r2SCAN+rVV10 gives VCeKS4 (P2_1/m) a total spin moment of 2.00 μB/formula unit.
HSE06 hybrid DFT gives CrF2 (chromium(II) fluoride) (P2_1/c) a net moment per formula unit of 0.00 μB.
r2SCAN meta-GGA predicts that CuNd2RbS4 (Cmcm) (remark: 4f moments left out) has a net moment per formula unit of 0.00 μB.
r2SCAN+rVV10 predicts that ZrCaN2 (R-3m) has a magnetic moment of 0.00 μB/formula unit.
r2SCAN+U gives Cu2MoO4 (I41/a) a magnetic moment of 0.00 μB/formula unit.
r2SCAN meta-GGA predicts that CuNbSi2 (P4/nmm) has a magnetic moment of 0.00 μB per formula unit.
r2SCAN meta-GGA predicts that Mg6Li (R-3) has a net magnetic moment of 0.00 μB/formula unit.
r2SCAN meta-GGA predicts that Zr5Pb3Si (P63/mcm) has a magnetic moment of 0.00 μB/formula unit.
r2SCAN+rVV10 predicts that MnSc2S4Cl2 (I4/mmm) (remark: another spin order may be lower) has a total spin moment of 3.00 μB per formula unit.
HSEsol gives RuScCa2O6 (Fm-3m) (remark: not the ground state) a magnetic moment of 3.0 μB/formula unit.
DFT (PBE) gives LiCrF4 (P21/c) a net magnetic moment of 3.0 μB/formula unit.
HSE03 predicts that Hf4VS8Te2 (P3m1) (remark: another spin order may be lower) has a total spin moment of 1.54 μB per formula unit.
DFT (PBE) gives NiLiB (Fddd) a magnetic moment of 0.00 μB per formula unit.
r2SCAN+rVV10 gives AuRbTe2 (P4/mbm) a net moment per formula unit of 0.00 μB.
BLYP predicts that NaFeO2 (sodium ferrite) (C2/m) has a magnetic moment of 0.00 μB/formula unit.
DFT (PBE) predicts that Ir3FeSc2 (P-3m1) has a net moment of 4.31 μB/formula unit.
DFT (PBEsol) gives Ga2Mn5Ge (I-4m2) (remark: not the ground state) a total spin moment of 0.00 μB/formula unit.
r2SCAN+rVV10 gives AgScS2 (Pbcn) a total moment μ_tot of 0.00 μB per formula unit.
r2SCAN meta-GGA gives Pd3Eu (Pm-3m) (remark: other calculations of this phase find no net moment) a net moment per formula unit of 6.54 μB.
DFT (PBE) predicts that Fe17Y2C3 (R-3m) has a magnetic moment of 34.24 μB/formula unit.
DFT (PBE) gives Ta2V3Al15 (I4/mmm) a magnetic moment of 0.00 μB/formula unit.
r2SCAN+U predicts that CrNi8Ge8Te7O48 (P312) has a net moment of 0.00 μB/formula unit.
r2SCAN meta-GGA predicts that PdFeB2 (Amm2) (remark: another spin order may be lower) has a total magnetic moment of 1.83 μB per formula unit.
DFT (PBEsol) predicts that CoV4Nb (F-43m) (remark: another spin order may be lower) has a net magnetic moment of 1.52 μB per formula unit.
PBE+U gives Ga12PdGd2 (P4/nbm) a total magnetic moment of 0.00 μB/formula unit.
r2SCAN+U predicts that Mo2BeO4 (Ima2) has a total spin moment of 0.00 μB per formula unit.
DFT (PBEsol) predicts that TaRuBa2O6 (P4/mmm) (remark: another spin order may be lower) has a total moment μ_tot of 0.95 μB per formula unit.
r2SCAN meta-GGA predicts that Mo3AlC (Cmcm) has a net moment per formula unit of 0.00 μB.
r2SCAN meta-GGA predicts that Fe3Mn6Se10 (C222) (remark: the magnetic order is undecided) has a total spin moment per formula unit of 6.00 μB.
r2SCAN+rVV10 gives BiGaO5C (P2_12_12_1) a magnetic moment of 0.00 μB per formula unit.
r2SCAN meta-GGA gives InCu2Rb3F9 (C2/m) a magnetic moment of 1.00 μB/formula unit.
DFT (PBE) gives CaB6 (calcium hexaboride) (Pm-3m) a net magnetic moment of 0.00 μB per formula unit.